formula, space group, method, mean on site force constant (Pr) [N/m], mean on site force constant (B) [N/m], mean on site force constant (O) [N/m], mean on site force constant (Cl) [N/m]
PrB2O4Cl, P-1, r2SCAN meta-GGA, 168, 654, 411, 60